DFT results

crystal, space group, system, functional, remark, result
barium copper silver nitride (Ba2CuAgN), #123, -, SOGGA, -, lowest zone-center optical phonon frequency (negative if imaginary) 35.51 cm-1
cadmium bismuth oxide (Cd4Bi6O13), #38, -, r2SCAN, -, lowest zone-center optical phonon frequency (negative if imaginary) 38.15 cm-1; ε∞ (isotropic average) 5.598; zero-frequency electronic refractive index (directional average) 2.366
ordered Ge0.5SiSn0.5PbC2, #1, -1% uniaxial strain along [001], r2SCAN, -, lowest zone-center optical phonon frequency (negative if imaginary) 89.17 cm-1
cerium tin oxide (CeSnO4), #123, -3% biaxial strain in the (001) plane, rev-vdW-DF2, -, lowest zone-center optical phonon frequency (negative if imaginary) -279.8 cm-1
AlGa2P2Sb, #156, at 1.5 GPa, r2SCAN, -, "lowest zone-center optical phonon frequency (negative if imaginary) 50.36 cm-1; κl,avg (300 K) 24.33 W/mK; κph(300 K) perpendicular to the c axis 28.56 W/mK; c-axis component of the lattice thermal conductivity tensor at room temperature 15.87 W/mK; average lattice thermal conductivity of the isotopically pure crystal at room temperature 24.88 W/mK"
sodium tin arsenide (NaSnAs), #186, -, rev-vdW-DF2, -, "lowest zone-center optical phonon frequency (negative if imaginary) 33.47 cm-1; κl,avg (300 K) 1.654 W/mK; κph(300 K) perpendicular to the c axis 1.989 W/mK; c-axis component of the lattice thermal conductivity tensor at room temperature 0.983 W/mK; average lattice thermal conductivity of the isotopically pure crystal at room temperature 1.668 W/mK"
silver zirconium chloride (Ag2ZrCl6), #148, -, HSE06+D3(BJ), -, lowest zone-center optical phonon frequency (negative if imaginary) 12.11 cm-1
Zr3Co, Cmcm, -, r2SCAN, -, lowest zone-center optical phonon frequency (negative if imaginary) 67.22 cm-1
WNi8, I4/mmm, -, PET-OMat-S (machine-learned potential), -, lowest zone-center optical phonon frequency (negative if imaginary) 146.6 cm-1
barium indium oxide (Ba3In2O6), #139, "+2% uniaxial strain along [110], other dimensions held", PBEsol, -, lowest zone-center optical phonon frequency (negative if imaginary) 45.78 cm-1; ε∞ (isotropic average) 4.860; zero-frequency electronic refractive index (directional average) 2.204
CdZn2In2O6, R3m, -, Hartree-Fock, -, lowest zone-center optical phonon frequency (negative if imaginary) 52.15 cm-1
intermetallic NbIrPb, #216, -, MACE-MPA-0 (machine-learned potential), -, lowest zone-center optical phonon frequency (negative if imaginary) 137.3 cm-1
Pd3TeS3Se2, #8, on the lattice of Pt3TeS3Se2, rVV10, -, lowest zone-center optical phonon frequency (negative if imaginary) 70.00 cm-1
Ti2V3Ni, R-3m, -, r2SCAN, -, lowest zone-center optical phonon frequency (negative if imaginary) 155.3 cm-1
copper aluminum telluride (CuAlTe2), #6, at 2 GPa, rVV10, -, lowest zone-center optical phonon frequency (negative if imaginary) 32.93 cm-1
ordered NaInS1.5Te0.5, #5, -, SevenNet-0+D3(BJ) (machine-learned potential), doubtful: it relaxed to a cell whose proportions differ from the given one's by over 8%, lowest zone-center optical phonon frequency (negative if imaginary) 52.67 cm-1